Calculated properties

## Nd₂ZnAl (Fm-3m, #225)
r²SCAN results
ρ: 6.17 g/cm³
formation energy with respect to competing phases: 28 meV/atom
electronic DOS g(E_F): 0.76 per eV per atom

## WSSe, nanosheet, bilayer, 180° twist, S on top of Se
HSE06 results
calculated bandgap energy: 1.7 eV